{"compound": "LaRu₂As₂(001) slab", "space_group": "I4/mmm, No. 139", "system": "La termination above As", "method": "r²SCAN", "E_vac − E_F [eV]": 2.41}
{"compound": "HfTa₅W₆", "space_group": "C2/m, No. 12", "system": "neutral interstitial O atom, 24-atom supercell", "method": "HSE12s", "electronic density of states near the Fermi level (within about 0.4 eV) [states/eV per atom]": 0.588}
{"compound": "AuInS", "space_group": "P2₁/c, No. 14", "system": "In-on-S antisite", "method": "HSE06", "remark": "further charges may be stable", "trap level E_t − E_v (3+/2+) [eV]": 0.66, "trap depth E_c − E_t (3+/2+) [eV]": 0.72, "trap level E_t − E_v (2+/1+) [eV]": 0.76, "trap depth E_c − E_t (2+/1+) [eV]": 0.63, "trap level E_t − E_v (1+/0) [eV]": 1.04, "trap depth E_c − E_t (1+/0) [eV]": 0.34}
{"compound": "ZrGeSe3S", "space_group": "Cmc21", "method": "r²SCAN+rVV10", "shear modulus [GPa]": 21.3, "Young's modulus E [GPa]": 52.1, "Poisson's ratio": 0.22, "crystal density [g/cc]": 4.99, "B [GPa]": 27.3, "universal anisotropy index A^U": 1.6}
{"compound": "Zr₂CrNi₉", "space_group": "P4/mmm, No. 123", "method": "r²SCAN", "Fermi-level DOS projected onto Zr 4d orbitals (per eV per Zr atom)": 0.21, "Fermi-level DOS projected onto Cr 3d orbitals (per eV per Cr atom)": 2.78, "Fermi-level DOS projected onto Ni 3d orbitals (per eV per Ni atom)": 0.46}
{"compound": "Mg₃TaRh₄", "space_group": "Pmmm, No. 47", "method": "r²SCAN", "absorption cross section per particle volume (C_abs/V) for a small sphere immersed in water, 400 to 700 nm [μm²/μm³]": 14, "absorption cross section per particle volume (C_abs/V) for a small sphere immersed in water, 700 to 1350 nm [μm²/μm³]": 5.0}
{"compound": "HgZnSn₂P₄", "space_group": "I-42m, No. 121", "system": "temperature: 600, bands: hse06, carriers: holes, doping: 19", "method": "strained cells' stresses (r²SCAN+rVV10)", "longitudinal modulus M passed to AMSET [GPa]": 123}
{"compound": "HfSi₂/β-Ga₂O₃(001) contact", "method": "r²SCAN", "specific interfacial energy [J/m2]": -0.93}
{"compound": "Sc2RuZn2", "space_group": "I4/mmm", "method": "r²SCAN", "stiffness coefficient c11 [GPa]": 189, "stiffness coefficient c12 [GPa]": 65.6, "stiffness coefficient c13 [GPa]": 79.1, "stiffness coefficient c33 [GPa]": 111, "stiffness coefficient c44 [GPa]": 67.0, "stiffness coefficient c66 [GPa]": 60.4}
{"compound": "Co₂Ni", "space_group": "C2/m, No. 12", "method": "r²SCAN", "V_zz(Ni) [×10²¹ V/m²]": -0.73, "electric field gradient asymmetry η at the nickel nucleus": 0.34, "abs(C_Q) for Ni [MHz]": 2.87, "highest nuclear quadrupole resonance frequency of nickel [MHz]": 1.46}
{"compound": "SrCrF₄", "space_group": "I4/mcm, No. 140", "system": "300 K", "method": "r²SCAN+U", "phononic part of the thermal conductivity for heat flow along the crystallographic a axis [W m-1 K-1]": 3.8, "lattice thermal conductivity along [010] [W m-1 K-1]": 3.8, "κ_L along c [W m-1 K-1]": 4.1}
{"compound": "PdRh₂Te₄", "space_group": "C2/m, No. 12", "method": "r²SCAN", "bandwidth of hyperbolic dispersion [eV]": 0.00, "absorptive part ε_2 of the interband dielectric function averaged from 800 to 2500 nm": 31}
{"compound": "Ra₄SrO₅", "space_group": "I4/m, No. 87", "method": "PET-MAD-S 1.6 (machine-learned potential)", "remark": "without LO-TO splitting", "top zone-centre optical mode [cm⁻¹]": 288}
{"compound": "YOF(0001)/Si(100) junction, coincidence cell 3", "method": "r²SCAN+rVV10", "minimum interfacial distance [Å]": 1.74, "interface dipole (ID) [eV]": -1.71}
{"compound": "Na₂CdOTe", "space_group": "P4/mmm, No. 123", "method": "vdW-DF2", "bulk modulus B_0 [GPa]": 41}
{"compound": "Sr3TeO4Br2", "space_group": "Amm2", "method": "r²SCAN + spin-orbit coupling", "hole-band spin splitting [meV]": 12, "spin splitting Δ_CB [meV]": 10, "conduction-band spin-splitting coefficient α [eV Å]": 0.22}
{"compound": "NaNdGa4Se8", "space_group": "Fddd", "method": "r²SCAN+rVV10", "splitting of the top two valence bands [eV]": 0.00}
{"compound": "TiAl8", "space_group": "I4/mmm", "method": "r²SCAN", "bulk modulus B_0 [GPa]": 98}
{"compound": "InTi₈Sn₇F₄₈", "space_group": "P4/mmm, No. 123", "method": "r²SCAN", "cell volume per atom [Å³/atom]": 19.4}
{"compound": "ScSbSeTe₂", "space_group": "C2/m, No. 12", "method": "BEEF-vdW", "theoretical band gap E_g [eV]": 0.95}
{"compound": "Sr₂CuF₇", "space_group": "C2/c, No. 15", "method": "r²SCAN", "Pugh's ductility index (B/G)": 3.30, "longitudinal speed of sound [km s⁻¹]": 3.52, "transverse elastic wave velocity v_t [km s⁻¹]": 1.64, "average sound velocity [km s⁻¹]": 1.84, "Debye temperature (Θ_D) [K]": 222, "theoretical minimum κ_L [W m-1 K-1]": 0.62}
{"compound": "VCdI₄", "system": "neutral vanadium-on-I antisite (next to 1 Cd and 2 V) in a sheet, 36-atom supercell", "method": "WC", "net magnetic moment of the simulation cell (spin only) [μ_B]": 18, "largest local magnetic moment (spin contribution) [μ_B]": 2.977}
{"compound": "Tl₃CeY₂S₆", "space_group": "C2/m, No. 12", "method": "r²SCAN+rVV10", "cell volume per atom [Å³/atom]": 26.6}
{"compound": "Ba₃Ti₂S₆", "space_group": "I4/mmm, No. 139", "system": "+1% equibiaxial strain in (001), other strain components zero", "method": "MACE-MPA-0 (machine-learned potential)", "lowest Γ-point phonon frequency excluding acoustic modes (imaginary reported as negative) [cm⁻¹]": 41.33}
{"compound": "LuBi₂O₄I", "space_group": "P4/mmm, No. 123", "system": "hole carriers", "method": "r²SCAN + spin-orbit coupling", "thermoelectric power (TEP) at 600 K with doping of 1e+18 per cubic centimetre [μV K⁻¹]": 679, "thermoelectric power (TEP) at 600 K with doping of 1e+19 per cubic centimetre [μV K⁻¹]": 481, "thermoelectric power (TEP) at 600 K with doping of 1e+20 per cubic centimetre [μV K⁻¹]": 284, "thermoelectric power (TEP) at 600 K with doping of 1e+21 per cubic centimetre [μV K⁻¹]": 105}
{"compound": "SrBi2S4", "space_group": "Cmcm", "system": "As substituting for S (next to 4 Bi), 1 in 16", "method": "r²SCAN", "remark": "doubtful: differences from other cells or methods may come from unequal k-meshes, smearings or other settings", "largest local magnetic moment (spin contribution) [μ_B]": 0.579}
{"compound": "Mg2TeSe", "space_group": "I-42d", "method": "r²SCAN+rVV10", "per cent change in a-axis length for a unit-cell volume change of 1 per cent": 0.34, "relative change in cell parameter c (%) for a relative volume change of 1%": 0.33}
{"compound": "cementite-type tricobalt carbide", "method": "r²SCAN", "D(E_F) [per eV per atom]": 0.82}
{"compound": "C₂₀H₁₆N₂O₂", "space_group": "P-1, No. 2", "method": "r²SCAN+rVV10", "pressure derivative of the band gap [meV/GPa]": -83.3, "theoretical band-gap deformation potential dE_g/d ln V [eV]": 1.08, "theoretical volume deformation potential of the minimum direct band gap [eV]": 0.90, "B [GPa]": 13.0}
{"compound": "Sn2Sb2Se5", "space_group": "P-3m1", "method": "r²SCAN+rVV10", "magnetic moment [Bohr magnetons per atom]": 0.00}
{"compound": "Mn₅Ge₃(0001) slab", "space_group": "P6₃/mcm, No. 193", "system": "2 Mn termination above Mn₃Ge₃", "method": "r²SCAN", "E_vac − E_F [eV]": 3.62}
{"compound": "Nb₄GeSiN₂", "space_group": "P-6m2, No. 187", "method": "r²SCAN", "phonon-induced electrical resistivity parallel to the basal plane at room temperature [μΩ cm]": 51.56, "phonon-induced electrical resistivity in the c direction at room temperature [μΩ cm]": 36.84, "electron-phonon mass enhancement parameter λ": 0.969, "300 K electron mean free path [nm]": 3.174}